Formula & Symmetry & Theory & Remark & Result \\
\hline
trigonal ordered Al0.5In0.5N & P3m1 & rev-vdW-DF2 & - & volume of the unit cell 147.1 Å³; number of atoms in the cell 12; volume per atom 12.26 Å³ \\
trigonal ordered Cd0.5Hg0.5S & P3m1 & PET-OMat-S (machine-learned potential) & - & unit-cell volume (8 atoms) 212.7 Å³ \\
monoclinic KNbWO6 & P2 & r²SCAN+U & - & cell volume 609.3 Å³; number of formula units Z 5 \\
orthorhombic W5Mo & Cmmm & PBE & - & unit-cell volume 193.0 Å³; number of atoms in the cell 12 \\
CoNbO4 & C2/m & r²SCAN+U & - & conventional cell volume (Z = 4) 282.2 Å³ \\
tetragonal CaMnFeNbN4 & P-42_1m & r2SCAN & - & cell volume V (Z = 2) 190.6 Å³ \\
CoNiPI & P3m1 & revPBE & doubtful: it relaxed to a cell whose proportions differ from the given one's by over 8% & volume of the conventional unit cell (4 atoms) 97.77 Å³ \\
cubic KBaSb & F-43m & r²SCAN+D4 & - & cell volume V 555.5 Å³; number of formula units Z 4 \\
FeCo2Ni & P4mm & PET-OMat-S (machine-learned potential) & - & unit cell volume (Z = 1) 44.12 Å³ \\
orthorhombic SnSi2 & Imma & GFN1-xTB (tight binding) & - & unit cell volume (12 atoms) 296.2 Å³ \\
ScCr2O3Cl3 & Pmmn & r²SCAN+rVV10 & - & unit-cell volume 299.9 Å³; number of formula units Z 2; volume per atom 16.66 Å³ \\
zinc-blende BP & - & MS1 & - & unit cell volume 93.24 Å³; number of atoms in the cell 8; volume per atom 11.66 Å³ \\
orthorhombic CoGe2 & Cmce & r2SCAN & - & unit cell volume (Z = 8) 338.8 Å³; volume per atom 14.12 Å³ \\
hexagonal In3VNi2Se6 & P-62m & HSE06 & - & cell volume V (12 atoms) 265.0 Å³; volume per atom 22.09 Å³ \\
orthorhombic CdSnAs2 & Pmm2 & r2SCAN & - & unit-cell volume (Z = 1) 113.5 Å³; volume per atom 28.37 Å³ \\
Ga2AlAs2Sb & Imm2 & PBE & - & cell volume V (12 atoms) 309.2 Å³ \\